Calculated properties

Y<sub>4</sub>CO<sub>2</sub>N (I4/mmm) by r2SCAN → mean Bader basin volume (Y) 13.6 Å³, mean Bader basin volume (C) 18.9 Å³, mean Bader basin volume (O) 13.9 Å³, mean Bader basin volume (N) 16.4 Å³
tetragonal ZrO<sub>2</sub>, palladium interstitial, under the most favorable growth conditions for the defect by r²SCAN with HSE06 band edges (remark: further charges may be stable) → formation energy with Fermi level in mid gap 4.99 eV
Ag2CdSiTe2Se2 (C2), Cd vacancy by r²SCAN+rVV10 with HSE06 band edges → unpaired electrons (charge 0) 0.00, unpaired electrons (charge -1) 1, unpaired electrons (charge -2) 0.00
ZnCa<sub>2</sub>O<sub>3</sub> (Cmc2<sub>1</sub>), substitutional fluorine impurity at the oxygen site, 4a site, fractional coordinates 0, 0.37, 0.05, growth limit where the defect forms most readily by r²SCAN with HSE06 band edges → formation energy with Fermi level in mid gap -0.13 eV
AlGa<sub>3</sub>In<sub>4</sub>As<sub>8</sub> (P-4m2) by HSE06 → theoretical band gap 0.86 eV
cubic spinel Zn<sub>2</sub>GeO<sub>4</sub> (Fd-3m) by r2SCAN → highest phonon frequency 768 cm-1, mean phonon frequency 354 cm-1, Debye temperature of the mean phonon frequency 679 K, widest phonon gap 136 cm-1, zero point energy 65.8 meV/atom, isochoric specific heat at 298 K 0.503 J/(g K)
Lu2Sn2O7 (Fd-3m), N on O's site, site 48f at 0.41 0.12 0.12, in the growth that favours it most by r²SCAN with HSE06 band edges → formation energy with Fermi level in mid gap 3.03 eV
(10-12) ZnNiPr surface (P-62m), spin-paired calculation by r2SCAN → surface energy 1.08 J/m2
Ag<sub>3</sub>Zr<sub>2</sub>Sc<sub>3</sub> (Immm) by r2SCAN → shear modulus 28.4 GPa, Young's modulus 76.7 GPa, Poisson ratio 0.35, density 6.37 g/cm³, hydrostatic bulk modulus 85.6 GPa, universal anisotropy index 1.6
LuN (Fm-3m) by GW (G0W0@HSE06) → theoretical band gap 1.14 eV; vs observed: band gap = 1.55 eV (rock-salt)
Fm-3m ScN(100) on F-43m InAs(100) by r²SCAN+rVV10 with HSE06 band edges → valence offset (film less substrate) 0.0417 eV, conduction offset (film less substrate) 0.674 eV
MoSc<sub>2</sub>O<sub>6</sub> (P4<sub>2</sub>/mnm) by r2SCAN → volume 11.7 Å³/atom
Sr3DyRhO6 (R-3c) by r2SCAN → strongest infrared line 486 cm-1, strongest infrared line's intensity 1438 km/mol, total infrared intensity 6449 km/mol, highest polar longitudinal frequency 598 cm-1
InSiTe3, sheet, +3% biaxial strain in its plane by PET-OMat-S (machine-learned potential) → energy relative to the unstrained cell 13.79 meV/atom, mean in-plane stress, positive in tension 1.558 N/m
TiO (20-1) on CuRhO<sub>2</sub> (01-12) by r²SCAN+rVV10 → shortest distance across 1.92 Å, interface dipole -1.99 eV
Ga3Br5 (I41/acd) by r²SCAN+rVV10 → density 4.19 g/cm³, energy above competing phases -24 meV/atom, cohesive energy 2.87 eV/atom
SnRh<sub>2</sub>Sc (Fm-3m) by r2SCAN → sizes of spin moments (with spin-orbit coupling, Rh) 0.36 μB, net spin moment (with spin-orbit coupling) 0.74 μB per formula unit
Zn<sub>2</sub>CaAs<sub>2</sub> (P-3m1), electrons by r²SCAN with spin–orbit coupling (remark: The undoped crystal's own electrons and holes change the coefficient by 10 μV/K or more up to 10¹⁸ per cm³ at 900 K, and the second set's often at heavier doping and lower temperature too. Those values hang on the gap, and on giving electrons and holes the same relaxation time. r2SCAN usually makes a gap too narrow. HSE06 gives these bands a gap of 1.18 eV) → highest power factor over relaxation time (with a coefficient of at least 100 microvolt per K, 300 K) 14 ×10¹⁰ W/(m K² s)
CaSe<sub>2</sub> (Pa-3) by r²SCAN+rVV10 → field gradient Vzz (Ca) 0.41 ×10²¹ V/m², field gradient's asymmetry (Ca) 0.00, quadrupole coupling size (Ca) 0.405 MHz, highest NQR line (Ca) 0.087 MHz, field gradient Vzz (Se) 59.5 ×10²¹ V/m², field gradient's asymmetry (Se) 0.00
MnFe3Cr2(PO4)6 (P1) by HSE06 → sizes of the largest moments within atomic spheres (Fe) 4.00 μB, sizes of the largest moments within atomic spheres (Mn) 3.27 μB, sizes of the largest moments within atomic spheres (Cr) 2.53 μB
Pd<sub>4</sub>Hf<sub>3</sub> (R-3) by r2SCAN → shear modulus 34.1 GPa, Young's modulus 96.0 GPa, Poisson ratio 0.41, density 12.9 g/cm³, hydrostatic bulk modulus 170 GPa, universal anisotropy index 0.84
ferroelectric NbLiO<sub>3</sub> (R3c) by r2SCAN → bulk over shear modulus 1.74, longitudinal sound speed 6.66 km/s, transverse sound speed 3.80 km/s, mean sound speed 4.23 km/s, Debye temperature 573 K, minimum lattice thermal conductivity 1.6 W/(m K); vs observed: longitudinal speed of sound = 6.57 km/s (acoustic velocity for backward Brillouin scattering), transverse speed of sound = 3600 m/s (single crystal, quasi-shear wave, about 5 deg from Z axis in Y-Z plane), Debye temperature = 560 K (calorimetric, approximate; same value from elastic constants)
C<sub>18</sub>H<sub>12</sub>O<sub>4</sub>S<sub>4</sub> (P-1) by r²SCAN+rVV10 → nearest neighbours (C–H) 1.08 Å, nearest neighbours (C–O) 1.22 Å, nearest neighbours (C–C) 1.36 Å, nearest neighbours (C–S) 1.71 Å
Ti<sub>5</sub>MnS<sub>10</sub> (P-3m1) by r²SCAN with spin–orbit coupling → magnetic anisotropy constant -0.18 MJ/m³, spin magnetisation 0.12 T
Al<sub>2</sub>Pt<sub>5</sub>Y (I4/mmm) by r2SCAN → shear modulus 74 GPa, Young's modulus 196 GPa
GaBiSb<sub>2</sub>S<sub>6</sub> (R3m) by optB88-vdW → hole mass (harmonic mean over directions) 1.112 m_e
monoclinic HfO<sub>2</sub> (P2<sub>1</sub>/c), substitutional fluorine impurity at the oxygen site next to a substitutional barium impurity at the hafnium site by HSE06 (remark: the host may rearrange around Ba_Hf–F_O(+2); a lower state of Ba_Hf–F_O(+2) may be missing; the host may rearrange around Ba_Hf–F_O(+1)) → transition level above valence band (+2/+1) 0.51 eV, transition level below conduction band (+2/+1) 5.17 eV
NbAl<sub>3</sub> on a Ga<sub>2</sub>AsSb (001) substrate by r²SCAN with HSE06 band edges (remark: this method failed its lab check) → electron barrier 0.06 eV, hole barrier 0.36 eV
Ti<sub>2</sub>Sc<sub>2</sub>O<sub>5</sub>Se<sub>2</sub> (I4/mmm) by HSE06 → theoretical band gap 1.29 eV
InCo<sub>2</sub>FeC (P4/mmm) by r2SCAN → field gradient Vzz (Fe) -12.9 ×10²¹ V/m², field gradient's asymmetry (Fe) 0.00, field gradient Vzz (Co) 3.06 ×10²¹ V/m², field gradient's asymmetry (Co) 0.83, quadrupole coupling size (Co) 31.1 MHz, highest NQR line (Co) 6.17 MHz
NbTiSi (Ima2) by PBEsol → formation energy -0.71 eV/atom
Sc<sub>2</sub>Gd<sub>2</sub>BaO<sub>7</sub> (P4<sub>2</sub>/mnm) by r2SCAN → mean phonon frequency (Ba) 102 cm-1, mean phonon frequency (Gd) 133 cm-1, mean phonon frequency (Sc) 307 cm-1, mean phonon frequency (O) 377 cm-1